MoCrNiRu (Pmmm)
functional: r2SCAN + SOC
MAE density: 0.40 MJ/m³
magnetocrystalline anisotropy energy: 0.13 meV per magnetic atom

Zn₂MoO₄(TeO₃) (P2₁, #4), F incorporated on the O sublattice (F_O), 2a (0.25, 0.99, 0.05), allowed μi giving the lowest defect ΔHf
functional: r2SCAN with HSE06 band edges
remark: further charges may be stable
midgap formation energy: 0.10 eV

Hf₀.₅Ti₀.₅S₃ (P2₁/m, #11), disordered solid solution
functional: r2SCAN+rVV10
alloy formation energy relative to the end members: 6.5 meV/atom
interaction parameter Ω: 0.104 eV per shared site
density: 4.44 g/cm3
volume in excess of the Vegard's law prediction: 0.4 %

Al₃CrO₆ (R3, #146)
functional: DFT-r2SCAN
lowest Γ-point optical vibrational wavenumber: 290 cm-1

BaPt (P6₃/mmc, #194)
functional: r2SCAN+rVV10
calculated band-gap energy: 0.00 eV

Ba₄Ga₅ (P6₃/mmc, #194)
functional: DFT-r2SCAN
shear modulus: 23.3 GPa
Young modulus: 55.6 GPa
lateral contraction ratio ν: 0.19
density: 5.43 g/cm3
bulk modulus −V(∂P/∂V): 30.2 GPa
universal anisotropy: 0.04

Zn₃In₂₀SnO₃₂(1 1 1) (P-43m, #215)
functional: r2SCAN+rVV10
E_surf: 0.76 J/m^2

GeP3 (R-3m)
functional: DFT-r2SCAN
smallest phosphorus–phosphorus separation d_min: 2.22 Å
NN Ge–P separation: 2.46 Å